r²SCAN gives NpSiH [Cmcm, #63] a net moment of 1.32 μB per atom. r2SCAN+U shifted to the HSE06 gap gives MnAt2O6 [P21] a refractive index at 589 nm (along b) of 2.33, a refractive index at 589 nm (along a) of 2.57 and a refractive index at 589 nm (along c) of 2.61. r2SCAN+rVV10 and r2SCAN predicts that TiP2S6 [R3] has a largest shear thickness coupling k2 of 0.2 %, a largest clamped film e31f of 0.08 C/m² and a largest harvesting figure of 0.06 GPa. r²SCAN gives VRuP [P-62m] a quadrupole coupling size (Ru) of 28.5 MHz and a highest NQR line (Ru) of 7.86 MHz. r²SCAN gives amorphous Zr<sub>74</sub>Si<sub>9</sub>B<sub>17</sub> (remark: a learned potential made the glass) a density of 6.12 g/cm³. dielectric-dependent PBE0 gives AlGaAs<sub>2</sub> with an a-AlO<sub>1.29</sub>N<sub>0.14</sub> overlayer (remark: a learned potential made the glass; this method failed its lab check) a calculated insulator gap of 6.479 eV. r2SCAN+U gives copper manganese oxide (Cu<sub>2</sub>Mn<sub>2</sub>O<sub>7</sub>) [C2/c, #15] an electron mass (along b) of 0.52 m_e and an electron mass (along c) of 2.2 m_e. evGW0 gives AlSiP [R3m] a calculated band gap of 2.07 eV. rev-vdW-DF2 predicts that a sheet of 1T-HfTe2 [P-3m1] (3 layers) has a cleavage energy of 0.37 J/m². r2SCAN+rVV10 gives GeSi2Se6 [C2/c] a bulk modulus of 27 GPa. r2SCAN + SOC gives p-type transport in rubidium palladium hydride (Rb<sub>3</sub>PdH<sub>5</sub>) [P4/mbm, #127] a Seebeck coefficient at 300 K (doping 1e+18 per cm³) of 506 μV/K, a Seebeck coefficient at 300 K (doping 1e+19 per cm³) of 311 μV/K, a Seebeck coefficient at 300 K (doping 1e+20 per cm³) of 135 μV/K and a Seebeck coefficient at 300 K (doping 1e+21 per cm³) of 38 μV/K. PBEsol gives D03 trimanganese silicide (-3.6% strain along [001], no Poisson relaxation) a density of states within about 0.2 eV of the Fermi level of 1.094 states/eV per atom, a mean Fermi velocity of 1.751 10⁵ m/s, a spin polarisation near the Fermi level of 59.47 %, a largest spin moment on one atom of 1.973 μB, an energy relative to the unstrained cell of 15.36 meV/atom and a uniaxial stress, positive in tension of -12.68 GPa. As measured, unstrained Mn3Si (D0_3, Fm-3m) has an ordered moment of 1.72 μB (for Mn, 4.2 K, C site). BEEF-vdW gives a neutral Zr vacancy (14-fold site) in Zr6PdBi2 [P31m] (27-atom cell, from the pure elements) (remark: doubtful: it includes the strain energy of another functional's geometry) a defect formation energy of 2.09 eV. r2SCAN+rVV10 predicts that barium gadolinium cadmium sulfide (Ba<sub>4</sub>Gd<sub>2</sub>Cd<sub>3</sub>S<sub>10</sub>) [Cmc2<sub>1</sub>, #36] has an energy above hull of 7 meV/atom, a cohesive energy of 4.69 eV/atom and a density of 5.07 g/cm³. r2SCAN, Reuss's bound at 300 K gives hafnium zirconium carbide (HfZr<sub>2</sub>C<sub>3</sub>) [Immm, #71] a Reuss bulk modulus at 300 K by r2SCAN of 228.5 GPa. r²SCAN predicts that barium nickel nitride (BaNiN<sub>3</sub>) [C2/m, #12] has a volume of 19.2 Å³ per atom. r2SCAN+D4 predicts that Bi2GeSe4 [R-3m] has an energy of formation of -0.35 eV per atom. r2SCAN+rVV10 predicts that Cd<sub>2</sub>Ge<sub>2</sub>As<sub>3</sub>P [C2, #5] (at a temperature of 300 K) has a lattice thermal conductivity within one 100 nm grain (a) of 2.7 W/(m K), a lattice thermal conductivity within one 100 nm grain (b) of 3.1 W/(m K) and a lattice thermal conductivity within one 100 nm grain (c) of 3.0 W/(m K). PET-OMAD-S (machine-learned potential) gives BaCa<sub>4</sub>Cd intermetallic [P4/mmm, #123] (+3% biaxial strain parallel to (001)) a lowest optical phonon at the zone centre (negative if imaginary) of 39.14 cm⁻¹. r²SCAN gives Pt<sub>3</sub>CuZn intermetallic [C2/c, #15] a nearest neighbours (Pt–Cu) of 2.63 Å and a nearest neighbours (Pt–Zn) of 2.65 Å. r2SCAN+rVV10 with HSE06 band edges gives an oxygen atom occupying a nitrogen lattice site (ON) in Mg(NH<sub>3</sub>)<sub>2</sub>Cl<sub>2</sub> (magnesium chloride diammoniate) [C2/m, #12] (remark: The perfect crystal gains by a distortion that a defect or a carrier set off in another calculation, so it is probably unstable at 0 K, and these numbers are for the undistorted form) a transition level above valence band (+1/-1) of 3.53 eV and a transition level below conduction band (+1/-1) of 2.84 eV. WC predicts that cesium lithium magnesium telluride (CsLiMgTe<sub>2</sub>) [I-4m2, #119] has a calculated band gap of 2.35 eV. r2SCAN + SOC gives HfAs2 [Pnma] (remark: The undoped crystal's own electrons and holes change the coefficient by 10 μV/K or more up to 10²⁰ per cm³ at 300 K, up to 10²⁰ at 600 K and up to 10²¹ at 900 K, and the second set's often at heavier doping and lower temperature too. Those values, of which some even have their sign reversed, hang on the overlap, and on giving electrons and holes the same relaxation time. r2SCAN can close a real gap) a undoped Seebeck coefficient (c, 300 K) of -5 μV/K, a undoped Seebeck coefficient (c, 600 K) of 0 μV/K and a undoped Seebeck coefficient (c, 900 K) of 2 μV/K. r2SCAN+rVV10 gives K4Ce3InS8 [R-3m] a states at the Fermi level of 0.31 per eV per atom. r2SCAN + SOC gives platinum chromium oxide (PtCr<sub>2</sub>O<sub>8</sub>) [C2/m, #12] (remark: The undoped crystal's own electrons and holes change the coefficient by 10 μV/K or more up to 10¹⁹ per cm³ at 900 K, and the second set's often at heavier doping and lower temperature too. Those values, of which some even have their sign reversed, hang on the gap, and on giving electrons and holes the same relaxation time. r2SCAN usually makes a gap too narrow. HSE06 gives these bands a gap of 2.12 eV) a undoped Seebeck coefficient (best conducting, 600 K) of -108 μV/K, a undoped Seebeck coefficient (best conducting, 900 K) of -94 μV/K, a undoped Seebeck coefficient (second, 600 K) of -956 μV/K, a undoped Seebeck coefficient (second, 900 K) of -673 μV/K, a undoped Seebeck coefficient (third, 600 K) of 165 μV/K and a undoped Seebeck coefficient (third, 900 K) of 143 μV/K. r2SCAN + SOC gives cesium sodium zinc arsenide (Cs<sub>2</sub>Na<sub>2</sub>ZnAs<sub>2</sub>) [R-3m, #166] a r2SCAN gap with the coupling of 1.03 eV. DD-RSH-CAM predicts that a vacancy on the sulfur sublattice (VS) in CdZn<sub>4</sub>Se<sub>4</sub>S [Imm2, #44] (remark: further charges may be stable) has a transition level above valence band (+2/0) of 1.31 eV and a transition level below conduction band (+2/0) of 1.59 eV. HISS+SOC predicts that SnPt<sub>2</sub>SSe<sub>5</sub> [P3m1, #156] has a calculated widest gap near the Fermi level of 0.709 eV and a calculated gap between filled and empty levels of 0.709 eV. r2SCAN+rVV10 gives orthorhombic EuK4P2S8 [Ibam, no. 72] (at 300 K) a cubic forces at classical thermal displacements percent of harmonic of 20, a four phonon percent of heat carrying phonons scattering of 22 and a tunnelling percent of conductivity of 41. r²SCAN gives a neutral vacancy on the niobium sublattice (VNb) in niobium rhodium phosphide (NbRhP) [Pnma, #62] (24-atom host supercell, chemical potentials taken from the elemental phases) a defect formation energy of 1.36 eV. r2SCAN+rVV10 gives Li<sub>3</sub>Sb<sub>11</sub>S<sub>18</sub> [P1, #1] an energy above hull of 3 meV/atom, a cohesive energy of 3.34 eV/atom, a density of 4.21 g/cm³ and a formation energy with spin-orbit coupling of -0.485 eV/atom. r2SCAN+rVV10 gives strontium bismuth selenide (Sr<sub>3</sub>Bi<sub>2</sub>Se<sub>6</sub>) [R-3m, #166] (remark: without LO-TO splitting) a top optical phonon of 203 cm⁻¹.